{"formula": "VMnFeGa", "sg": "F-43m", "xc": "r²SCAN", "nearest-neighbour bond length d(Mn–Ga) [angstrom]": 2.59, "nearest-neighbour bond length d(V–Fe) [angstrom]": 2.59}
{"formula": "Mg8Pt2Sn", "sg": "C2/m", "xc": "r²SCAN", "volume per atom [Å³ per atom]": 20.0}
{"formula": "Cu2ZnGeTe4", "sg": "I-4", "case": "Li_Zn", "xc": "r²SCAN+rVV10 with HSE06 band edges", "acceptor level (0/-1) above E_v [eV]": 0.02, "acceptor level (0/-1) below E_c [eV]": 0.53}
{"formula": "Ag2FeGeS4", "sg": "I-4", "case": "at T = 300 K", "xc": "r²SCAN", "frequency at which the normalised accumulated lattice thermal conductivity for 100 nm crystallites reaches 50% [1/cm]": 34, "frequency at which the normalised accumulated lattice thermal conductivity for 100 nm crystallites reaches 90% [1/cm]": 124}
{"formula": "ordered Mg0.5Zn0.5SnAs2", "sg": "I-4", "case": "electron carriers", "xc": "r²SCAN+SOC", "remark": "The undoped crystal's own electrons and holes change the coefficient by 10 μV/K or more up to 10¹⁸ per cm³ at 900 K, and the second set's often at heavier doping and lower temperature too. Those values hang on the gap, and on giving electrons and holes the same relaxation time. r2SCAN usually makes a gap too narrow. HSE06 gives these bands a gap of 0.93 eV", "thermoelectric power (TEP) at room temperature with doping of 1e+18 per cubic centimetre [μV/K]": -148, "thermoelectric power (TEP) at room temperature with doping of 1e+19 per cubic centimetre [μV/K]": -48, "thermoelectric power (TEP) at room temperature with doping of 1e+20 per cubic centimetre [μV/K]": -52}
{"formula": "CoIrTe6", "sg": "R-3", "xc": "r²SCAN", "small-sphere absorption in water over the 400–700 nm range [μm²/μm³]": 11, "small-sphere absorption in water over the 700–1350 nm range [μm²/μm³]": 4.0}
{"formula": "Sr3P6O6N8", "sg": "P-3", "case": "N_i", "xc": "r²SCAN with HSE06 band edges", "remark": "further charges may be stable", "transition level (-1/-3) above E_v [eV]": 2.18, "transition level (-1/-3) below E_c [eV]": 3.83}
{"formula": "Ca2Zn3Al", "sg": "P6_3/mmc", "xc": "r²SCAN", "elastic stiffness constant C11 [GPa]": 112, "elastic stiffness constant C12 [GPa]": 28.9, "elastic stiffness constant C13 [GPa]": 22.9, "elastic stiffness constant C33 [GPa]": 136, "elastic stiffness constant C44 [GPa]": 42.5}
{"formula": "NbC(100)/α-In2Se3 monolayer (octahedral In down)", "xc": "r²SCAN+rVV10", "remark": "the sheet didn't stay whole", "unrelaxed work of separation W_sep [J m-2]": 0.968, "interlayer distance [angstrom]": 2.856, "work function Φ of the contact [eV]": 3.682, "shift of the vacuum level caused by the 2D overlayer [eV]": 0.153}
{"formula": "BaCaZnAs2", "sg": "Cmc2_1", "xc": "vdW-DF-C09", "remark": "doubtful: it includes the strain energy of another functional's geometry", "E_form [eV atom⁻¹]": -1.10}
{"formula": "Al3BN4 (11-1) surface", "sg": "Cm", "xc": "r²SCAN+rVV10", "surface energy σ [J m-2]": 2.12}
{"formula": "Li2SnV2O6", "sg": "Pnma", "case": "u: 8.0, double counting: following, bands: pbesol, kelvin: 600", "xc": "PBEsol+DMFT at 600 K with U = 8 eV", "percentage of magnetic-ion-derived states at the poorer edge of the DMFT gap E_g, reported as 0 if E_g is zero or set by a wide band [%]": 86}
{"formula": "BaCdF4", "sg": "Cmc2_1", "xc": "r²SCAN shifted to the HSE06 gap", "E_onset (direct absorption, α = 1/μm) [eV]": 6.86, "calculated absorption onset relative to the band gap [eV]": 0.91, "E_onset (direct absorption, α = 10/μm) [eV]": 7.43, "direct absorption coefficient at 589 nm [per μm]": 0.00, "theoretical maximum power conversion efficiency of a 0.5 μm thick solar cell from direct absorption [%]": 0.0}
{"formula": "BeCdGe2As4", "sg": "I-4", "case": "holes", "xc": "HSE06+SOC", "(PF/τ)_max (300 K, abs(S) ≥ 100 μV/K) [×10¹⁰ W/(m K² s)]": 6.1, "(PF/τ)_max (600 K, abs(S) ≥ 100 μV/K) [×10¹⁰ W/(m K² s)]": 27}
{"formula": "La2Ni4PdGa3", "sg": "P-4m2", "xc": "r²SCAN", "La 5d projected DOS at the Fermi level (states/eV per La atom)": 0.66, "La 4f projected DOS at the Fermi level (states/eV per La atom)": 0.084, "Ni 3d projected DOS at the Fermi level (states/eV per Ni atom)": 0.62, "Pd 4d projected DOS at the Fermi level (states/eV per Pd atom)": 0.32, "Ga 4s projected DOS at the Fermi level (states/eV per Ga atom)": 0.074, "Ga 4p projected DOS at the Fermi level (states/eV per Ga atom)": 0.54}
{"formula": "ordered Cs0.5K0.5GaBr4", "sg": "R-3", "xc": "r²SCAN+rVV10", "E above hull [meV/atom]": 6, "cohesive energy of the solid [eV atom⁻¹]": 3.01, "crystal density [g/cm³]": 3.77}
{"formula": "CsZn2AlTe4", "sg": "C2221", "xc": "HSE06+D3", "volume per atom [Å³ per atom]": 31.2}
{"formula": "ordered BaAuSb0.5As0.5", "sg": "P-6m2", "xc": "HSE", "calculated energy gap [eV]": 0.00}
{"formula": "titanite-type CaGe2O5", "sg": "C2/c", "case": "uniaxial strain ∥ [010]: -2%", "xc": "r²SCAN", "lowest q = 0 optical phonon frequency ν_opt (minus sign if imaginary) [1/cm]": 85.97, "mean electronic dielectric constant ε_∞": 3.519, "n_∞ (orientational average)": 1.876}
{"formula": "DyPdBi", "sg": "F-43m", "xc": "r²SCAN", "Bi 6p orbital occupancy per atom": 3.7, "Bi 6p-band center vs. VBM (occupied states) [eV]": -3.19}
{"formula": "Lu2MgFeO6", "sg": "P-1", "xc": "r²SCAN+U shifted to the HSE06 gap", "calculated absorption onset relative to the band gap [eV]": 0.70, "E_onset (direct absorption, α = 10/μm) [eV]": 3.00, "direct absorption coefficient at 589 nm [per μm]": 0.00, "theoretical maximum power conversion efficiency of a 0.5 μm thick solar cell from direct absorption [%]": 8.1}
{"formula": "BaPdAs", "sg": "P-6m2", "xc": "r²SCAN", "phonon energy at which the cumulative resistivity at 77 K reaches 50% of its total [meV]": 9.2}
{"formula": "Cu3Ge5P6 (100) surface", "sg": "I-43m", "xc": "r²SCAN+rVV10", "remark": "may be polar", "surface energy σ [J m-2]": 1.00}
{"formula": "Zn3TeSe2 (010) surface", "sg": "Cc", "case": "ZnTeSe termination above Zn, from the bulk band edges", "xc": "HSE", "surface ionization potential (IP) [eV]": 6.00}
{"formula": "VCo6Ga", "sg": "P4/mmm", "xc": "r²SCAN", "real relative permittivity (n² − k²) at 633 nm": -5.8, "ε_2 at 633 nm": 37}
{"formula": "TiNbGe2As2", "sg": "P4mm", "xc": "r²SCAN", "Ti 3d projected DOS at the Fermi level (states/eV per Ti atom)": 0.58, "Nb 4d projected DOS at the Fermi level (states/eV per Nb atom)": 0.45, "Ge 4s projected DOS at the Fermi level (states/eV per Ge atom)": 0.014, "Ge 4p projected DOS at the Fermi level (states/eV per Ge atom)": 0.10, "As 4s projected DOS at the Fermi level (states/eV per As atom)": 0.012, "As 4p projected DOS at the Fermi level (states/eV per As atom)": 0.17}
{"formula": "BaCa2Si2", "sg": "P21/m", "xc": "r²SCAN", "E_form [eV atom⁻¹]": -0.47}
{"formula": "C9H10ClNO5S", "sg": "P-1", "xc": "r²SCAN+rVV10", "calculated direct band gap [eV]": 1.97}
{"formula": "CaNbF7", "sg": "P2_1/m", "case": "at T = 300 K", "xc": "r²SCAN", "lattice thermal conductivity [W/m-K]": 1.2, "phonon thermal conductivity of the isotopically pure crystal [W/m-K]": 1.2, "κ_L at 100 nm grain size [W/m-K]": 1.2, "lattice thermal diffusivity [mm²/s]": 0.43, "isochoric heat capacity per unit volume [MJ/(m³ K)]": 2.82, "heat-capacity-weighted anharmonic phonon linewidth as a percentage of frequency": 6.8}
{"formula": "La8Ir3PtAu4", "sg": "R-3m", "case": "recoil-free γ-ray resonance absorption by iridium-193", "xc": "r²SCAN", "Ir isomer shift relative to Ir metal [mm/s]": 3.62}
{"formula": "ZnMn2WN4", "sg": "P-42m", "case": "temperature: 300", "xc": "HSE", "τ_4ph⁻¹/τ_tot⁻¹ for heat-carrying phonons at room temperature (HSE06, Boltzmann equation) [%]": 8.1, "thermal-conductivity-weighted median phonon mean free path at room temperature from HSE06 BTE calculations [nm]": 131.3}
{"formula": "RuV3S6", "sg": "P-1", "xc": "r²SCAN", "V_zz(Ru) [×10²¹ V/m²]": 5.10, "asymmetry parameter of the electric field gradient at Ru": 0.20, "absolute value of the nuclear quadrupole coupling constant of ruthenium [MHz]": 56.8, "highest nuclear quadrupole resonance frequency of ruthenium [MHz]": 16.9}